DFT results

| formula | symmetry | theory | result |
|---|---|---|---|
| MnHfGe | P-62m | PET-OMat-S (machine-learned potential) | cell volume V (9 atoms) 143.3 Å³ |
| SnPdS | Pca2₁ | r2SCAN+rVV10 | volume of the unit cell 232.1 Å³; number of atoms in the cell 12; volume per atom 19.34 Å³ |
| Ruddlesden-Popper Sr2TiO4 | I4/mmm | r2SCAN+rVV10 | volume of the conventional unit cell 188.6 Å³; number of atoms in the cell 14 |
| Ba₂Tl₂Si₂O₇ | R-3m | r2SCAN | conventional cell volume (hexagonal axes, Z = 3) 813.5 Å³ |
| HfTiO4 | P21/m | PET-MAD-S 1.6 (machine-learned potential) | unit cell volume 216.1 Å³; number of atoms in the cell 12 |
| CrLiAsBr | P3m1 | PBEsol+U | cell volume V 77.38 Å³; number of formula units Z 1 |
| InSb₂Se₄Br | C2/m | HSE06+D3 | unit cell volume (Z = 4) 834.2 Å³ |
| Fe2Co4Pt9Al | P4/mmm | r2SCAN | conventional cell volume (16 atoms) 223.0 Å³ |
| BiAg₆Au₂ | Immm | PBEsol | unit cell volume 325.4 Å³; number of atoms in the cell 18 |
| RbCaCl3 | P4/mbm | PBEsol | unit cell volume 292.3 Å³; number of atoms in the cell 10 |
| GaGeBi | R-3m | r2SCAN+SOC | volume of the unit cell (hexagonal axes, Z = 6) 524.0 Å³ |
| monoclinic silver orthovanadate | - | PBE0 | cell volume V (Z = 4) 490.6 Å³ |
| Sr₂SiCO₆ | R32 | PET-OMat-S (machine-learned potential) | unit cell volume (hexagonal axes, 30 atoms) 474.8 Å³ |
| KMnCrSe2 | I-4m2 | HSE06 | unit-cell volume 247.2 Å³; number of formula units Z 2; volume per atom 24.72 Å³ |
| CuGe₂P₃ | Cm | r2SCAN+D3(BJ) | unit cell volume 226.0 Å³; number of formula units Z 2 |
| AlB2-type CrB2 | P6/mmm | HISS | cell volume V (3 atoms) 23.79 Å³ |
| Pb₄S₇ | C2 | optB86b-vdW | cell volume 566.7 Å³; number of formula units Z 2 |
| barium fluoride (BaF₂) | P4/nmm | HSE06 | unit cell volume (Z = 2) 110.4 Å³; volume per atom 18.39 Å³ |
| strontianite (strontium carbonate) | - | r2SCAN+rVV10 | unit cell volume 253.6 Å³; number of atoms in the cell 20 |
| AlScIn2N4 | C2/m | PBEsol | cell volume V 178.9 Å³; number of formula units Z 2 |
| AgYSe₂ | P-3m1 | PBEsol | volume of the conventional unit cell 91.64 Å³; number of atoms in the cell 4 |
| SrPtWO6 | P312 | HSE06 | cell volume V 126.7 Å³; number of formula units Z 1 |
| SnSi₄C₅ | Imm2 | PET-MAD-S 1.6 (machine-learned potential) | volume of the conventional unit cell (20 atoms) 227.5 Å³ |
| Ni₂Nb | I4/mmm | PBEsol | volume of the unit cell 76.75 Å³; number of formula units Z 2 |